Computed values

lithium silver gallium sulfide LiAgGa2S4 (I-4, #82); r2SCAN+rVV10; energy of formation -0.91 eV/atom